GaAl3PAs3 (Amm2), +1.5% biaxial strain in the (001) plane; r2SCAN; mean atomic volume: 23 Å^3/atom
Cs2PbBr2F2 (#139); r2SCAN+rVV10; mean atomic volume: 30 Å^3/atom
LaHAt2 (#194); HSE06+D3; mean atomic volume: 32 Å^3/atom
Pd7P (Aea2); r2SCAN; mean atomic volume: 15 Å^3/atom
Au2CdSiS3Te (Cm); CAM-B3LYP; mean atomic volume: 25 Å^3/atom
AuTi3S6 (#148); r2SCAN; mean atomic volume: 19 Å^3/atom
CePtSnH2 (#194); r2SCAN; mean atomic volume: 16 Å^3/atom
elpasolite Cs2NaLaCl6 (#225); r2SCAN+rVV10; mean atomic volume: 32 Å^3/atom
ZrPd2Ag (#139); r2SCAN; mean atomic volume: 17 Å^3/atom
Sr2Ga3 (#63); PBEsol; mean atomic volume: 27 Å^3/atom
TaWIr6 (#187); LDA; mean atomic volume: 14 Å^3/atom
CdY2O4 (#63); PBEsol; mean atomic volume: 14 Å^3/atom